{"compound": "orthorhombic Ba2 O9 Sr1 Ti3", "space_group": "Cmmm", "method": "PBEsol", "conventional cell volume [Å³]": 371.1, "number of formula units Z": 2}
{"compound": "tetragonal Ba2 Co1 O6 Os1", "space_group": "I4/mmm", "method": "r2SCAN", "remark": "not the ground state; doubtful", "conventional cell volume [Å³]": 259.6, "number of formula units Z": 2}
{"compound": "tetragonal Al2 As1 Sb1", "space_group": "P-4m2", "method": "r2SCAN", "conventional cell volume [Å³]": 104.3, "number of formula units Z": 1}
{"compound": "tetragonal ordered CdS0.5Se0.5", "space_group": "P4/mmm", "method": "PET-OMat-S (machine-learned potential)", "conventional cell volume [Å³]": 89.26, "number of atoms in the cell": 4}